PBEsol gives In2NAs (No. 26) a volume of the unit cell (8 atoms) of 168.1 Å³ and a volume per atom of 21.01 Å³.